With DFT-r2SCAN, we obtain for the dilute limit of Cu doping in Heusler MgNi2Sn (remark: it replaces Mg) a solution energy E_sol at solute saturation of 0.25 eV and a volume change of -5.1 Å³ per solute atom.
With r2SCAN+rVV10, we obtain for amorphous In80W20 oxide (remark: a learned potential made the glass) a harmonic phonon specific heat at 100 K of 0.161 J/(g K), a harmonic phonon specific heat at 150 K of 0.228 J/(g K), a harmonic phonon specific heat at 200 K of 0.279 J/(g K), a harmonic phonon specific heat at 250 K of 0.316 J/(g K), a harmonic phonon specific heat at 300 K of 0.343 J/(g K) and a harmonic phonon specific heat at 400 K of 0.378 J/(g K).